Simulation summary

Compound & Space group & Case & Functional & Result \\
\hline
Sc4Pd2CuZn & R-3m & - & r2SCAN & hyperbolic bandwidth 0.00 eV; average imaginary part of the interband relative permittivity (800–2500 nm) 18 \\
Gd₃Y₁₃O₂₄ & C2, no. 5 & at 300 kelvin & r2SCAN & third- to second-order force ratio F3/F2 in percent at classical thermal displacements 15; four-phonon share of heat-carrying phonon scattering in per cent 2; percentage contribution of tunneling to thermal conductivity 6 \\